LaPdAuSnGe [#129] / DFT (r2SCAN) / volume of the conventional unit cell (10 atoms): 218.4 Å³
Sc5SbP4 [Immm] / HSE12s / cell volume V: 399.9 Å³ / number of atoms in the cell: 20